{"compound": "FeO7RuY2", "space_group": "Imma", "method": "r2SCAN+U", "mean phonon frequency (Y) [cm-1]": 163, "mean phonon frequency (Fe) [cm-1]": 240, "mean phonon frequency (Ru) [cm-1]": 255, "mean phonon frequency (O) [cm-1]": 426}
{"compound": "Al2IrO6", "space_group": "P4_2/mnm", "method": "DFT-r2SCAN", "mean phonon frequency [cm-1]": 458, "Debye temperature of the mean phonon frequency [K]": 879, "widest phonon gap [cm-1]": 55, "zero point energy [meV/atom]": 85.2, "isochoric specific heat at 298 K [J/(g K)]": 0.439}
{"compound": "trirutile cobalt tantalate", "method": "r2SCAN+U", "mean phonon frequency (Co) [cm-1]": 197, "mean phonon frequency (Ta) [cm-1]": 166, "mean phonon frequency (O) [cm-1]": 454}
{"compound": "BaGa2GeS6", "space_group": "P1", "method": "DFT-r2SCAN", "mean phonon frequency (Ba) [cm-1]": 53, "mean phonon frequency (Ga) [cm-1]": 185, "mean phonon frequency (Ge) [cm-1]": 214, "mean phonon frequency (S) [cm-1]": 249}
{"compound": "Bi2ZnMnO6", "space_group": "R3", "method": "r2SCAN+U", "mean phonon frequency (Bi) [cm-1]": 98, "mean phonon frequency (Zn) [cm-1]": 179, "mean phonon frequency (Mn) [cm-1]": 333, "mean phonon frequency (O) [cm-1]": 390}
{"compound": "GeI6K2O18", "space_group": "R-3", "method": "DFT-r2SCAN", "mean phonon frequency (K) [cm-1]": 117, "mean phonon frequency (Ge) [cm-1]": 264, "mean phonon frequency (I) [cm-1]": 194, "mean phonon frequency (O) [cm-1]": 415}
{"compound": "KSe2Sm", "space_group": "R-3m", "method": "r2SCAN+rVV10", "mean phonon frequency (K) [cm-1]": 124, "mean phonon frequency (Sm) [cm-1]": 105, "mean phonon frequency (Se) [cm-1]": 130}
{"compound": "boron subarsenide (B6As)", "method": "DFT-r2SCAN", "mean phonon frequency (B) [cm-1]": 716, "mean phonon frequency (As) [cm-1]": 260}